{"formula": "SrMg3Cu", "sg": "P21/m", "xc": "DFT-r2SCAN", "Sr 4d contribution to N(EF) in states per eV per Sr atom": 0.79, "Cu 3d contribution to N(EF) in states per eV per Cu atom": 0.049}
{"formula": "Ti4Mn2Rh4Au2Al3Ga", "sg": "Fmm2", "case": "+3% uniaxial strain along [010]", "xc": "DFT-r2SCAN", "volume [A^3/atom]": 14}
{"formula": "Ba3FeRu2O9", "sg": "P63/mmc", "xc": "DFT-r2SCAN", "volume [A^3/atom]": 13}
{"formula": "AcSb", "sg": "Fm-3m", "xc": "r2SCAN+rVV10", "density of states at the Fermi energy including spin-orbit interaction [per eV per atom]": 0.04}
{"formula": "tetragonal spinel CdMn2O4", "xc": "r2SCAN+U", "elastic stiffness constant C11 [GPa]": 241, "elastic stiffness constant C12 [GPa]": 67.0, "elastic stiffness constant C13 [GPa]": 105, "elastic stiffness constant C33 [GPa]": 160, "elastic stiffness constant C44 [GPa]": 48.3, "elastic stiffness constant C66 [GPa]": 13.1}
{"formula": "RaSr2S3(10-10) surface", "sg": "P-3m1", "case": "11.3-Å-thick slab", "xc": "HISS", "computed lowest direct bandgap [eV]": 1.719}
{"formula": "PdClF3", "sg": "P1", "xc": "r2SCAN+rVV10", "computed energy band gap [eV]": 0.0}
{"formula": "P-6m2 WN(0001) on C2/m In2Si2O7(110)", "xc": "r2SCAN+rVV10", "remark": "this method failed a lab check: work of separation", "work per unit area to separate the interface into two free surfaces [J/m2]": 2.32}
{"formula": "tetragonal Mo5Ge3 (101)/monoclinic B4C (010)", "xc": "r2SCAN+rVV10", "remark": "this method failed a lab check: work of separation", "work per unit area to separate the interface into two free surfaces [J/m2]": 3.77}
{"formula": "TiVMn2", "sg": "Fm-3m", "xc": "DFT-r2SCAN", "real part of the dielectric constant at a wavelength of 633 nm": 2.1, "ε″(633 nm)": 20}
{"formula": "KSbP2S6", "sg": "P21", "xc": "DFT-r2SCAN", "elastic stiffness constant C11 [GPa]": 29.3, "elastic stiffness constant C12 [GPa]": 9.7, "elastic stiffness constant C13 [GPa]": 11.2, "elastic stiffness constant C22 [GPa]": 18.9, "elastic stiffness constant C23 [GPa]": 11.3, "elastic stiffness constant C33 [GPa]": 24.0}
{"formula": "Na2Si2O5", "sg": "P21/c", "case": "calculated at 300 K", "xc": "DFT-r2SCAN", "a-axis κph within one 100 nm crystallite [W m-1 K-1]": 3.4, "lattice thermal conductivity along the b axis within a single 100 nm grain [W m-1 K-1]": 3.9, "c-axis lattice thermal conductivity of a single 100 nm grain [W m-1 K-1]": 1.6}
{"formula": "Zr4Ni2H9", "sg": "P-1", "xc": "DFT-HSE06", "computed energy band gap [eV]": 0.0}
{"formula": "β-Ti6Sn5", "xc": "DFT-r2SCAN", "imaginary part of the interband dielectric function at 3 eV": 15, "imaginary part of the interband dielectric function at 5 eV": 14}
{"formula": "C2H3AuClN", "sg": "P21/m", "case": "at 1.5 GPa", "xc": "r2SCAN+D3(BJ)", "computed energy band gap [eV]": 3.4}
{"formula": "Cu3NbTe3Se", "sg": "R3m", "xc": "HSE06+SOC", "intrinsic σ/τ along the a axis at 900 K [×10¹⁸ per Ω m s]": 0.0014, "intrinsic electrical conductivity in the c direction divided by the relaxation time at 900 K [×10¹⁸ per Ω m s]": 0.0011}